Simulation summary

AgPS₃(010) (C2/m, #12), 13.5 Å film / RPBE / calculated bandgap: 1.45 eV
TiRu₃Nb₂ (P3̄m1, #164) / MACE-MPA-0 (machine-learned potential) / elastic constant C11: 239.7 GPa / elastic constant C12: 180.5 GPa / elastic constant C13: 163.2 GPa / elastic constant C33: 258.8 GPa / elastic constant C44: 19.46 GPa
Na3Cr2Ti3O10 (P2/m) / r2SCAN+U / largest atomic magnetic moment: 2.76 μB / volume magnetization μ_0M: 0.00 T / energy of the lowest non-ferromagnetic order relative to the ferromagnetic state: -137 meV per magnetic atom
EuAuGe (Imm2, #44) / r²SCAN / bulk modulus B_0: 72 GPa